Hg2SiTe4 (space group I-4) | at 0 K, r2SCAN+rVV10 | maximum clamped Pockels coefficient r^S: 10.37 pm/V | largest product of refractive index cubed and clamped Pockels coefficient: 411.9 pm/V | maximum clamped electro-optic figure of merit n³r/ε (ε along the field): 22.89 pm/V